Calculated properties

Q: What does DFT (r2SCAN) give for EuMgPd (Pnma)?
A: The volume dependence of the magnetic moment, ∂ln m/∂ln V is 0.02 and the bulk modulus B is 52.9 GPa.